Within DFT (r2SCAN), Hf3NiIr2Ga2Al in Amm2, No. 38 is found to have an E_above_hull of 4 meV/atom, a cohesive energy per atom of 6.13 eV atom⁻¹, an electronic density of states at the Fermi level N(EF) of 0.21 per eV per atom, an unrenormalised electronic heat capacity coefficient of 4.50 mJ/(mol K²), a mass density of 12.97 g/cm³ and a spin-orbit-corrected formation energy per atom of -0.882 eV atom⁻¹.
Within DFT (r2SCAN), Ba2In5Sn3 in Ibam, No. 72 is found to have an E_above_hull of 26 meV/atom, a cohesive energy per atom of 3.04 eV atom⁻¹, an electronic density of states at the Fermi level N(EF) of 0.35 per eV per atom, an unrenormalised electronic heat capacity coefficient of 8.2 mJ/(mol K²), a mass density of 6.36 g/cm³ and a spin-orbit-corrected formation energy per atom of -0.454 eV atom⁻¹.
Within DFT (r2SCAN), Tm3Ru4Ge13 in Pm-3n, No. 223 is found to have an E_above_hull of 60 meV/atom, an electronic density of states at the Fermi level N(EF) of 0.31 per eV per atom, an unrenormalised electronic heat capacity coefficient of 14.6 mJ/(mol K²) and a mass density of 8.61 g/cm³.
NbPd2 in I4/mmm, No. 139 was studied in DFT (r2SCAN), where its E_above_hull equals 47 meV/atom, its cohesive energy per atom equals 5.27 eV atom⁻¹, its electronic density of states at the Fermi level N(EF) equals 0.57 per eV per atom, its unrenormalised electronic heat capacity coefficient equals 4.05 mJ/(mol K²) and its mass density equals 10.64 g/cm³.